First-principles data

At the r²SCAN+U level, WOsCsO6 (Imma, orthorhombic) shows an E_form of -1.91 eV/atom.
According to r²SCAN, MoS2 with 50% WS2, doped with 10^20.63 cm⁻³ Nb, grown at 900 °C with anion share 0.4 and 10^−3.5 bar of hydrogen, annealed at 425 °C (remark: hydrogen from H2 or its compound with the anion, whichever gives it the lower chemical potential) has a base-10 logarithm of the hole concentration per cm³ of 20.63, an acceptor level above the valence band maximum of 0.104 eV, a log10 of the solubility limit in cm⁻³ of 20.46 and a dopant supersaturation of 0.106 eV.
At the PBEsol+DMFT at 600 K, paramagnetic level, Fe2MgO4 (R3m, rhombohedral) (double counting: following, kelvin: 600) shows a DMFT-calculated electronic gap of the paramagnet of 4.0 eV, a maximum persistent local magnetic moment along one axis in the paramagnetic state (DMFT) of 4.7 μB and a largest single-axis instantaneous local moment from dynamical mean-field theory of 4.74 μB.
According to PBEsol, RaTe2 (C2/c, monoclinic) has an E_form of -1.10 eV/atom.
According to PET-OMAD-S (machine-learned potential), GaAlCdS4 (I-4, tetragonal) has an atomic volume of 22.1 Å³/atom.
At the r2SCAN level, PdCa2 (I4/mmm, tetragonal) shows a net magnetic moment μ of 0.00 μB/atom.
At the HSE06 level, TiSb2S5 (P2, monoclinic) shows a calculated smallest direct band-gap energy E_g,dir of 1.86 eV.
According to PBEsol, Li2H (P-3m1, trigonal) has an electrical resistivity anisotropy ratio (max/min) of 1.35, a ρ_ph(300 K) along the most conductive axis of 14.08 μΩ·cm and a resistivity of a square wire of width 8 nm at 300 K of 35.0 μΩ·cm.
According to PET-OMAD-S (machine-learned potential), B1 YAs has a modulus of rigidity (Hill average) of 49.63 GPa, a Young's modulus (Voigt–Reuss–Hill average) of 124.7 GPa, a single-crystal elastic constant C11 of 196.9 GPa, a single-crystal elastic constant C12 of 29.40 GPa, a single-crystal elastic constant C44 of 34.47 GPa and a ν (Hill average) of 0.256.
At the HSE06 level, InLiI2 (I41/amd, tetragonal) shows a calculated energy band gap of 2.14 eV.
According to HSE06, BaK2O2 (I-42d, tetragonal) has a calculated energy band gap of 2.75 eV.
According to RPBE, Cd2PtLa (Cmcm, orthorhombic) (compare: mixture) has a RPBE equilibrium volume of 24.66 Å³/atom and an E_form (GGA-RPBE) of -0.680 eV/atom.
At the PBE+D3(BJ) level, a sheet of InGaS2 (R3m) (1 layer) shows an energy of cleavage of 0.29 J/m².
According to HSE06, InTlSi2Se6 (P1, triclinic) has a calculated smallest direct band-gap energy E_g,dir of 3.30 eV.
At the r²SCAN+rVV10 level, SrCaInN (P4/nmm) shows a net magnetic moment μ of 0.00 μB/atom.
At the r2SCAN level, CuSrGe (P63/mmc, hexagonal) shows a K_0 of 59 GPa.